First-principles data

formula & symmetry & system & method & net spin moment [μB per atom] \\
\hline
ScFe$_3$Co$_8$Ga$_4$ & No. 166 & - & r²SCAN & 0.99 \\
NaCuMnCl$_6$ & No. 149 & - & r2SCAN+U & 0.33 \\
Ti$_3$WAl & No. 12 & - & r²SCAN & 0.21 \\
Sc$_2$Mn$_3$Al & No. 5 & - & r²SCAN & 0.00 \\
KMnVF$_6$ & No. 149 & -1% biaxial strain in the (0001) plane & LDA+U & 0.78 \\
NaPu2F7 & R-3m & - & r²SCAN & 0.00 \\
Zr$_3$Fe$_7$ZnAl & No. 160 & - & r²SCAN & 0.00 \\
Rb$_2$FeCrF$_6$ & No. 139 & - & r2SCAN+U & 0.00 \\
NbRuCoIr & No. 216 & - & WC & 0.47 \\
KVS$_2$O$_8$ & No. 12 & - & HSE & 0.17 \\
Rb3CeBi2Te6 & C2/m & - & r2SCAN+rVV10 & 0.00 \\
CoV$_3$O$_8$ & No. 45 & - & r2SCAN+U & 0.00 \\